Simulation summary

Task: estimate the r2SCAN result for Ba$_{3}$Sr$_{3}$AgIn$_{2}$ (space group P$\bar{6}$2m, #189).
Answer: unit cell volume (9 atoms) 378.2 Å³ and volume per atom 42.02 Å³

Q: What does r2SCAN give for PbSi5Ge6 (space group Cm)?
A: The unit cell volume is 545.0 Å³, the number of formula units Z is 2 and the volume per atom is 22.71 Å³.

Task: estimate the MACE-MPA-0 (machine-learned potential) result for KNa$_{3}$Ba$_{2}$Sn$_{2}$O$_{8}$ (space group P1, #1).
Answer: unit cell volume 268.2 Å³ and number of formula units Z 1

Task: estimate the r2SCAN result for Mg$_{3}$Na$_{2}$P$_{2}$S (space group P4/mmm, #123).
Answer: unit cell volume 151.9 Å³ and number of atoms in the cell 8

Q: What does r2SCAN give for AuAg$_{4}$Sn (space group C2/m, #12)?
A: The unit cell volume is 219.7 Å³, the number of atoms in the cell is 12 and the volume per atom is 18.31 Å³.

Task: estimate the PBEsol+D3(BJ) result for MgAu$_{5}$P (space group P4/mmm, #123).
Answer: unit cell volume 118.5 Å³ and number of formula units Z 1

Task: estimate the PBEsol result for ordered Nb$_{0.5}$Ta$_{0.5}$C (space group P4/mmm, #123).
Answer: unit cell volume (4 atoms) 43.85 Å³

Q: What does EAM (force field) give for C15 ZrFe$_{2}$ (space group Fd$\bar{3}$m, #227)?
A: The unit cell volume (Z = 8) is 328.2 Å³ and the volume per atom is 13.67 Å³.

Q: What does r²SCAN+rVV10 give for magnesium thioaluminate (MgAl$_{2}$S$_{4}$) (space group R$\bar{3}$m, #166)?
A: The unit cell volume (hexagonal axes, 21 atoms) is 430.9 Å³.

Q: What does HSE06+D3 give for Li$_{2}$BaGeO$_{4}$ (space group I$\bar{4}$2m, #121)?
A: The unit cell volume is 199.7 Å³ and the number of atoms in the cell is 16.

Task: estimate the B3LYP result for Y$_{2}$Ni$_{2}$O$_{7}$ (space group Fd$\bar{3}$m, #227).
Answer: unit cell volume 960.1 Å³ and number of formula units Z 8

Task: estimate the HSE06+D3 result for bismuth telluride (Bi$_{2}$Te$_{3}$) (space group R$\bar{3}$m, #166).
Answer: unit cell volume (hexagonal axes) 486.0 Å³ and number of formula units Z 3

Q: What does r2SCAN give for BiSnPS$_{6}$ (space group R3, #146)?
A: The unit cell volume (hexagonal axes, Z = 3) is 609.0 Å³.

Q: What does PBE+U give for Rb2InMnF6 (space group P-3m1)?
A: The unit cell volume is 207.8 Å³, the number of formula units Z is 1 and the volume per atom is 20.78 Å³.

Task: estimate the optB88-vdW result for tantalum carbide (TaC) (space group R3m, #160).
Answer: unit cell volume (hexagonal axes) 157.7 Å³ and number of formula units Z 6

Task: estimate the SevenNet-l3i5 (machine-learned potential) result for L12 TiPd$_{3}$.
Answer: unit cell volume (Z = 1) 60.67 Å³

Task: estimate the PBEsol result for NiSc$_{2}$SiO$_{6}$ (space group R$\bar{3}$, #148).
Answer: unit cell volume (hexagonal axes, Z = 3) 292.2 Å³ and volume per atom 9.740 Å³

Task: estimate the RPBE result for SnZrO$_{3}$ (space group Pm$\bar{3}$m, #221).
Answer: unit cell volume 74.11 Å³ and number of atoms in the cell 5

Q: What does rev-vdW-DF2 give for ZrTi$_{2}$Se$_{6}$ (space group C2/m, #12)?
A: The unit cell volume is 425.6 Å³, the number of formula units Z is 2 and the volume per atom is 23.64 Å³.

Task: estimate the PBE result for MgCo$_{2}$O$_{3}$ (space group P3m1, #156) (remark: not the ground state).
Answer: unit cell volume (Z = 1) 70.75 Å³

Task: estimate the r2SCAN result for Ta$_{4}$Mo$_{3}$Pt (space group Pmmm, #47).
Answer: unit cell volume (Z = 1) 132.9 Å³

Task: estimate the rVV10 result for Ti$_{2}$ZrSe$_{2}$Te$_{4}$ (space group P3m1, #156).
Answer: unit cell volume 253.1 Å³ and number of formula units Z 1

Q: What does r2SCAN give for Ga3N2As (space group R3)?
A: The unit cell volume (hexagonal axes, Z = 6) is 531.0 Å³ and the volume per atom is 14.75 Å³.

Task: estimate the revTPSS result for alpha-magnesium antimonide.
Answer: unit cell volume 130.6 Å³, number of atoms in the cell 5 and volume per atom 26.12 Å³

Task: estimate the LDA result for TaTiCoIn (space group P4mm, #99) (remark: doubtful).
Answer: unit cell volume 61.43 Å³, number of formula units Z 1 and volume per atom 15.36 Å³

Task: estimate the LDA result for SrAl (space group Cmcm).
Answer: unit cell volume 250.5 Å³ and number of atoms in the cell 8

Q: What does PBEsol give for fluorite-type barium chloride?
A: The unit cell volume is 383.6 Å³, the number of atoms in the cell is 12 and the volume per atom is 31.97 Å³.

Task: estimate the r2SCAN result for MgGeO3 (space group Pmma).
Answer: unit cell volume (Z = 2) 114.5 Å³

Q: What does r²SCAN+rVV10 give for K2ScPuS4 (space group P2/m)?
A: The unit cell volume (Z = 1) is 198.2 Å³ and the volume per atom is 24.77 Å³.

Task: estimate the PET-OMat-S (machine-learned potential) result for TaWMo (space group Fmm2, #42).
Answer: unit cell volume 199.7 Å³ and number of atoms in the cell 12

Q: What does r²SCAN+U give for K$_{2}$NaMoF$_{6}$ (space group Fm$\bar{3}$m, #225)?
A: The unit cell volume (40 atoms) is 613.6 Å³.

Task: estimate the PBE+D3(BJ) result for As$_{2}$SeTe$_{2}$ (space group R$\bar{3}$m, #166).
Answer: unit cell volume (hexagonal axes) 382.4 Å³, number of atoms in the cell 15 and volume per atom 25.49 Å³